With Boltzmann equation in PET-MAD, on a structure that the potential relaxed and DFT didn't, we obtain for Ga1 P1 Y2 in #63 (temperature: 300) an average fractional linewidth Γ/ω at room temperature from the phonon BTE with an ML potential of 0.90 %, a MLIP-BTE fraction of phonon thermal conductivity arising from intermode tunneling at room temperature of 1.00 %, a proportion of heat-carrying phonon scattering due to 4-phonon interactions at room temperature (Peierls-Boltzmann equation, machine-learning force field) of 10.0 % and a Λ at κ_cum/κL = 0.5 (MLP-based phonon BTE, 300 K) of 34.2 nm.